Simulation summary

Within DFT (PBEsol), half-Heusler ScPtSb (F-43m) is found to have a lowest optical-branch frequency at the BZ center (negative for an imaginary mode) of 157.9 cm⁻¹, an average lattice thermal conductivity at 300 K of 13.18 W/mK and an isotropic average of the lattice thermal conductivity tensor at 300 K in the absence of isotopic disorder of 13.27 W/mK.

The Sn vacancy in MgIn<sub>2</sub>SnAs<sub>4</sub> (I-42m) (in the growth environment that most promotes this defect) was studied in r²SCAN+rVV10 with HSE06 band edges, where its defect formation energy E^f for a mid-gap Fermi level equals 2.36 eV.

Al on Ge's site next to Ga on Ge's site in rutile GeO2 (P42/mnm) was studied in hybrid DFT (HSE06) (remark: the host may rearrange around Al_Ge–Ga_Ge(+1)), where its E(+/0) - E<sub>VBM</sub> equals 0.02 eV and its E<sub>CBM</sub> - E(+/0) equals 3.71 eV.

Within DFT (LDA), Zn substituting for Ga in GaAl2Sb3 (P2) (1 in 4) (remark: doubtful: it includes the strain energy of another functional's geometry) is found to have a substitution energy of 0.54 eV.

Y<sub>3</sub>NiSi<sub>3</sub> (C2/m) was studied in DFT (r2SCAN), where its ω<sub>p</sub> equals 2.20 eV, its RMS Fermi velocity equals 2.45 ×10⁵ m/s, its ρ<sub>0λ</sub> product equals 27.4 ×10⁻¹⁶ Ω m², its plasma frequency along the direction where it is lowest equals 1.98 eV, its maximum Drude plasma frequency equals 2.53 eV and its resistivity × MFP along the best axis equals 20.7 ×10⁻¹⁶ Ω m².

Within DFT (r2SCAN), Sr<sub>3</sub>MoTe<sub>5</sub> (I4/mcm) (remark: the magnetic order is undecided) is found to have a magnetic moment per atom of 0.00 Bohr magnetons per atom.

Within HSE06 with spin–orbit coupling, mobile electrons in ordered AgIn<sub>0.5</sub>Ga<sub>0.5</sub>S<sub>2</sub> (I-4) is found to have a thermopower S with 1e+18 carriers/cm³ at 300 K of -277 uV/K, a thermopower S with 1e+19 carriers/cm³ at 300 K of -109 uV/K and a thermopower S with 1e+20 carriers/cm³ at 300 K of -29 uV/K.

Within r²SCAN+rVV10, RbCuAsCl<sub>6</sub> (C2) is found to have a magnetic moment per atom of 0.11 Bohr magnetons per atom.

Sr2CaGe2N2 (P21/m) was studied in DFT (r2SCAN), where its heat of formation equals -0.83 eV per atom.

The neutral Cd vacancy in CdZn<sub>2</sub>S<sub>3</sub> (Cc) (Cd-rich conditions) was studied in DFT (r2SCAN), where its change in net magnetic moment equals 0.0 μB.

An isolated sheet of magnesium tungsten oxide (MgWO<sub>4</sub>) (C2/c) (2-layer) was studied in vdW-DF-cx, where its E<sub>vac</sub> − E<sub>CBM</sub> equals 4.25 eV.

Within BEEF-vdW, ordered Ba<sub>1.5</sub>Sr<sub>1.25</sub>Ca<sub>0.25</sub>Mg (C2/m) (+2% biaxial strain parallel to (010)) is found to have a theoretical energy band gap of 0.00 eV.